Simulation summary

At the r²SCAN level, neptunium hexaboride (Pm-3m) shows a unit-cell volume (Z = 1) of 69.09 Å³.
At the GGA-PBEsol level, GeBi2Se2Te2 (R3m) shows a unit-cell volume (hexagonal axes, Z = 3) of 582.3 Å³.